DFT results

With r2SCAN+D3(BJ), we obtain for monoclinic N2SeS2O2 (C2/c, #15) a unit cell volume (28 atoms) of 495.6 Å³ and a volume per atom of 17.70 Å³. Calculations on tetragonal Ag2IBr (P4/mmm, #123) with PET-OMat-S (machine-learned potential) yield a unit cell volume of 108.2 Å³ and a number of atoms in the cell of 4. With EAM (force field), we obtain for tetragonal WMo2Pt (P4/mmm, #123) a unit cell volume of 67.02 Å³ and a number of formula units Z of 1. With revPBE+D3, we obtain for orthorhombic Cs2ZnSn3Se8 (P212121, #19) a unit cell volume of 1778 Å³, a number of formula units Z of 4 and a volume per atom of 31.75 Å³. With PBE, we obtain for Mg3O2S (P-3m1) a unit cell volume (Z = 1) of 72.90 Å³. Calculations on tetragonal TaW2Mo5 (I4/mmm, #139) with EAM (force field) yield a unit cell volume (16 atoms) of 256.0 Å³. Calculations on InAlO3 (R32) with MACE-MPA-0+D3(BJ) (machine-learned potential) yield a unit cell volume (hexagonal axes) of 319.5 Å³ and a number of atoms in the cell of 30. With r2SCAN+rVV10, we obtain for tetragonal ZrBiH (P4/nmm, #129) a unit cell volume of 105.6 Å³, a number of formula units Z of 2 and a volume per atom of 17.60 Å³. With r2SCAN, we obtain for orthorhombic CsKTiMoN4 (Pca21, #29) a unit cell volume (Z = 8) of 1185 Å³ and a volume per atom of 18.51 Å³. Calculations on rhombohedral Co2Cu3 (R-3m, #166) with HSE06 yield a unit cell volume (hexagonal axes, Z = 3) of 178.6 Å³ and a volume per atom of 11.91 Å³. With r2SCAN, we obtain for tetragonal Zr5Si2Bi (I4/mcm, #140) a unit cell volume (32 atoms) of 661.4 Å³. Calculations on CsAuHgTe2 (Cmme) with HSE06 yield a unit cell volume of 779.3 Å³, a number of atoms in the cell of 20 and a volume per atom of 38.96 Å³. Calculations on Ba2TeO5 (C2) with r2SCAN yield a unit cell volume of 326.2 Å³ and a number of formula units Z of 2. With r2SCAN, we obtain for tetragonal Sr6CaBi2F10 (I4/mmm, #139) a unit cell volume (Z = 2) of 747.8 Å³. Calculations on tetragonal SnGeS2 (P4/mmm, #123) with PET-OMAD-S (machine-learned potential) yield a unit cell volume of 85.66 Å³ and a number of formula units Z of 1. With r2SCAN, we obtain for rhombohedral CsKIn2Cl6 (R3, #146) a unit cell volume (hexagonal axes) of 971.2 Å³ and a number of atoms in the cell of 30. Calculations on orthorhombic SnHf3O8 (Immm, #71) with PBEsol yield a unit cell volume (Z = 2) of 296.0 Å³. With PET-OMat-S (machine-learned potential), we obtain for rhombohedral MgCd2Zn2S5 (R3m, #160) a unit cell volume (hexagonal axes, 30 atoms) of 693.0 Å³. Calculations on monoclinic Li2TeO3 (C2/c, #15) with PBE+D3(BJ) yield a unit cell volume of 621.0 Å³ and a number of formula units Z of 8. Calculations on cubic Fe3Si (Fm-3m, #225) with revTPSS yield a unit cell volume (16 atoms) of 170.1 Å³ and a volume per atom of 10.63 Å³. With PBEsol, we obtain for hexagonal Mg3La3NiPd2 (P-62m, #189) a unit cell volume of 203.5 Å³, a number of atoms in the cell of 9 and a volume per atom of 22.61 Å³. Calculations on cubic In2O3 with r2SCAN yield a unit cell volume of 1048 Å³ and a number of atoms in the cell of 80. Calculations on LiZrP (I4/mmm) with r2SCAN yield a unit cell volume (12 atoms) of 192.0 Å³. With r2SCAN, we obtain for Ta3Pt4C (R-3) a unit cell volume (hexagonal axes) of 721.4 Å³, a number of atoms in the cell of 48 and a volume per atom of 15.03 Å³.